Simulation summary

With DFT (r2SCAN), we obtain for orthorhombic La2Au3Si [Fmmm, no. 69] a states at the Fermi level of 0.56 per eV per atom.

With DFT (r2SCAN), we obtain for orthorhombic Mg6Ag2In [Immm, no. 71] a states at the Fermi level of 0.31 per eV per atom.

Calculations on orthorhombic Ta4RhC2 [Cmcm, no. 63] with DFT (r2SCAN) yield a states at the Fermi level of 0.46 per eV per atom.

With DFT (r2SCAN), we obtain for monoclinic Y4Ni2Ge4Bi [C2/m, no. 12] a states at the Fermi level of 0.35 per eV per atom.

Calculations on tetragonal ScZr2Rh9 [P4/mmm, no. 123] with DFT (r2SCAN) yield a states at the Fermi level of 0.91 per eV per atom.

With DFT (r2SCAN), we obtain for ScHfZrAl [Pmmm] a states at the Fermi level of 0.89 per eV per atom.

Calculations on Sc2SbP [P63/mmc] with DFT (r2SCAN) yield a states at the Fermi level of 0.23 per eV per atom.

Calculations on triclinic Ag4Au2In3 [P-1, no. 2] with DFT (r2SCAN) yield a states at the Fermi level of 0.26 per eV per atom.

With DFT (r2SCAN), we obtain for orthorhombic TaNbPd2 [Pmmm, no. 47] a states at the Fermi level of 0.77 per eV per atom.

With DFT (r2SCAN), we obtain for orthorhombic Pt6Cu5Au [Immm, no. 71] a states at the Fermi level of 0.82 per eV per atom.

Calculations on Y2Rh2CuSi3 [Amm2] with DFT (r2SCAN) yield a states at the Fermi level of 0.37 per eV per atom.

With DFT (r2SCAN), we obtain for MgAu6Zn8 [R-3] a states at the Fermi level of 0.32 per eV per atom.

With DFT (r2SCAN), we obtain for orthorhombic YRuGe2 [Immm, no. 71] a states at the Fermi level of 0.57 per eV per atom.

With DFT (r2SCAN), we obtain for monoclinic Sr3In4Al2 [Cm, no. 8] a states at the Fermi level of 0.26 per eV per atom.

Calculations on tetragonal Sc5NiGa4 [P4/mmm, no. 123] with DFT (r2SCAN) yield a states at the Fermi level of 0.43 per eV per atom.

Calculations on monoclinic AgIn4Ga2 [Cc, no. 9] with DFT (r2SCAN) yield a states at the Fermi level of 0.36 per eV per atom.